formula  theory  hole self-trapping energy [eV]  depth of the self-trapped hole's level [eV]
sodalite-type Cd4Al6O12Te  r2SCAN  0.72  2.05